Computed values

compound; symmetry; system; method; remark; result
TmCo4B; P6/mmm; (10-11) surface, ending in Tm over Co; r²SCAN; -; work function 3.4 eV
Cs6GaSb3 (001) surface; P21/m; Cs termination above Cs and Sb; r²SCAN+rVV10; -; "empty surface states below conduction bottom 0.49 eV; tensile surface stress averaged over directions 0.5 N/m"
BrI2; C2; -; vdW-DF-C09; -; lowest optical phonon at the zone centre (negative if imaginary) 32.97 cm⁻¹
cubic lanthanum(III) oxide; Ia-3; Hf-for-La substitution (HfLa); the study of a defect in HSE06 (in r²SCAN's lattice); -; "defect's deepest level by HSE06, from the nearer band edge 0.52 eV; Hf's donor level below the conduction-band bottom, by HSE06 0.52 eV"
B-type yttrium(III) oxide; -; -; r²SCAN; -; elastic constant (C46) 7.8 GPa
BiScO4; Cmmm; -; G0W0 with spin-orbit coupling; -; calculated band gap 2.2 eV
N6Ta2TiW3; P3m1; -; PBEsol; -; bulk modulus 366 GPa
CaAs2O6; P-31m; Si on As's site, in the growth that favours it most; r²SCAN with HSE06 band edges; further charges may be stable; formation energy with Fermi level in mid gap 1.10 eV
Br8NpPb2Rb; P2/m; -; r²SCAN+U; -; "other spins edge below the valence band top 0.90 eV; other spins edge above the conduction band bottom 0.03 eV"
AmCl2Se2; C2/m; -; r²SCAN+rVV10; -; net magnetic moment 0.0 μB/atom
K2O26PdS8 (-111) surface; P-1; a half layer of O termination above O; r²SCAN; -; "filled surface states above valence top 0.13 eV; tensile surface stress averaged over directions 0.2 N/m"
Au2MgMnN2Ni4; I4/mmm; -1% (100) biaxial strain; PBEsol; not the ground state; net magnetic moment 0.3 μB/atom